Simulation summary

Crystal, Space group, Functional, Result
Zr2TiN3, I4/mmm, PET-OMAD-S (machine-learned potential), cell volume 132.7 Å³; number of formula units Z 2; volume per atom 11.06 Å³
cubic Mo1 Ru1 Si1, F-43m, r²SCAN+rVV10, unit-cell volume 192.6 Å³; number of atoms in the cell 12
rhombohedral Rb1 Rh1 Se2, R-3m, r²SCAN+rVV10, volume of the unit cell (hexagonal axes) 283.9 Å³; number of atoms in the cell 12; volume per atom 23.66 Å³
orthorhombic Ga1 Ni1 Zn1, Amm2, r²SCAN+rVV10, unit cell volume (12 atoms) 174.9 Å³
trigonal F1 Ru1 Te1, P3m1, rVV10, cell volume V (Z = 1) 57.32 Å³; volume per atom 19.11 Å³
rhombohedral C3 Mo2 Ti2, R3m, PET-OMat-S (machine-learned potential), conventional cell volume (hexagonal axes) 240.0 Å³; number of atoms in the cell 21
tetragonal Pb2GeO4 (lead orthogermanate), I4/mmm, MS0, volume of the unit cell (Z = 2) 191.4 Å³
K4CdP2, R-3m, N12-SX, "cell volume (hexagonal axes, 21 atoms) 742.7 Å³"